Calculated properties

r2SCAN meta-GGA predicts that CoCrMnSi in F-43m, cubic has a real part of the dielectric constant at a wavelength of 633 nm of 18 and an ε″(633 nm) of 13.
r2SCAN meta-GGA predicts that BLi2Pd3 in P4_332, cubic has a real part of the dielectric constant at a wavelength of 633 nm of -2.0 and an ε″(633 nm) of 16.
r2SCAN meta-GGA predicts that Au5CuLa6 in Immm, orthorhombic has a real part of the dielectric constant at a wavelength of 633 nm of -4.3 and an ε″(633 nm) of 19.
r2SCAN meta-GGA gives Ca6GaSn2 in P-62m, hexagonal a real part of the dielectric constant at a wavelength of 633 nm of -4.5 and an ε″(633 nm) of 22.
r2SCAN meta-GGA predicts that Au4Pd5Zn in P4/mmm, tetragonal has a real part of the dielectric constant at a wavelength of 633 nm of -7.7 and an ε″(633 nm) of 17.
r2SCAN meta-GGA gives AlCuMgPd in F-43m, cubic a real part of the dielectric constant at a wavelength of 633 nm of -7.6 and an ε″(633 nm) of 3.4.
r2SCAN meta-GGA gives Nb4MoSi3 in I4/mcm a real part of the dielectric constant at a wavelength of 633 nm of 0.63 and an ε″(633 nm) of 25.
r2SCAN meta-GGA gives La2AgGa10 in I4/mmm a real part of the dielectric constant at a wavelength of 633 nm of -5.4 and an ε″(633 nm) of 30.
r2SCAN meta-GGA gives YInGe in Cmcm a real part of the dielectric constant at a wavelength of 633 nm of -0.72 and an ε″(633 nm) of 29.
r2SCAN meta-GGA predicts that Al2Au3Pd3 in P-62m, hexagonal has a real part of the dielectric constant at a wavelength of 633 nm of -6.5 and an ε″(633 nm) of 8.9.
r2SCAN meta-GGA gives Ru2ScSn in Fm-3m, cubic a real part of the dielectric constant at a wavelength of 633 nm of 11 and an ε″(633 nm) of 19.
r2SCAN meta-GGA gives MoNiIr in P21/m a real part of the dielectric constant at a wavelength of 633 nm of 2.7 and an ε″(633 nm) of 41.
r2SCAN meta-GGA gives GeLiSc in P-62m, hexagonal a real part of the dielectric constant at a wavelength of 633 nm of 9.4 and an ε″(633 nm) of 25.
r2SCAN meta-GGA gives CrTiV2 in P4/mmm, tetragonal a real part of the dielectric constant at a wavelength of 633 nm of 8.9 and an ε″(633 nm) of 20.
r2SCAN+rVV10 gives In2SnSe in I-42d a real part of the dielectric constant at a wavelength of 633 nm of 10 and an ε″(633 nm) of 13.
r2SCAN meta-GGA gives Ca2Cu4Mg3 in C2/m, monoclinic a real part of the dielectric constant at a wavelength of 633 nm of -17 and an ε″(633 nm) of 10.